1. ordered CdSn₀.₅Ge₀.₅As₂(100) in I4̄2m, 11.8 Å thick layer: PET-OMat-S (machine-learned potential) E_surf 0.5 J/m^2
2. β-Ca₃N₂(0001): r2SCAN meta-GGA E_surf 0.9 J/m^2
3. Nb₂CuSi₂(100) in Immm, 7.3 Å thick layer: DFT (PBEsol) E_surf 2.6 J/m^2
4. Ruddlesden-Popper Sr2TiO4 in I4/mmm, (110) surface: r²SCAN+rVV10 E_surf 1.2 J/m^2
5. GdFeO3-type BiMnO₃(100), 5.6 Å thick layer: r2SCAN meta-GGA E_surf 0.6 J/m^2
6. PdZnF6 in R-3, (11-20) surface, 5.0 Å film: r²SCAN+D3(BJ) E_surf 0.9 J/m^2
7. TiV₂Se₄(201̄) in C2/m, Se-terminated, with VSe beneath: r2SCAN meta-GGA E_surf 0.3 J/m^2
8. Sr2IrNbO6 in C2/m, (201) surface: r2SCAN meta-GGA E_surf 1.5 J/m^2